Simulation summary

compound & space group & theory & cell volume V [Å³] & number of formula units Z \\
\hline
diniobium pentoxide (Nb$_2$O$_5$) & I4/mmm & vdW-DF-cx & 265.4 & 2 \\